Task: estimate the hybrid DFT (HSE06) result for cubic NbFe4Co (space group No. 216).
Answer: net moment per formula unit 11.56 μB

Task: estimate the DFT (r2SCAN) result for orthorhombic Sr2Cu5Al5 (space group No. 38).
Answer: net moment per formula unit 0.00 μB

Task: estimate the DFT (r2SCAN) result for rhombohedral Ba2PCl (space group No. 166).
Answer: net moment per formula unit 0.00 μB

Task: estimate the r²SCAN+rVV10 result for Cs2PbC14Bi6 (space group P1).
Answer: net moment per formula unit 0.00 μB

Task: estimate the r²SCAN+rVV10 result for orthorhombic NaCuHfSe3 (space group No. 63).
Answer: net moment per formula unit 0.00 μB

Q: What does rVV10 give for trigonal ReSn2S6 (space group No. 164) (remark: another spin order may be lower)?
A: The net moment per formula unit is 0.88 μB.

Q: What does DFT (r2SCAN) give for hexagonal Ti4TlAlC2 (space group No. 187)?
A: The net moment per formula unit is 0.00 μB.

Q: What does DFT (r2SCAN) give for Pt2B (space group P63/mmc)?
A: The net moment per formula unit is 0.00 μB.

Q: What does DFT (r2SCAN) give for monoclinic Sr2BiOsO6 (space group No. 12)?
A: The net moment per formula unit is 0.00 μB.

Q: What does DFT (r2SCAN) give for tetragonal BaSrIrO4 (space group No. 107)?
A: The net moment per formula unit is 0.96 μB.

Q: What does PBE+U give for orthorhombic KCoAlF6 (space group No. 74)?
A: The net moment per formula unit is 0.00 μB.

Task: estimate the DFT (r2SCAN) result for tetragonal strontium gallium tantalate (space group No. 87).
Answer: net moment per formula unit 0.00 μB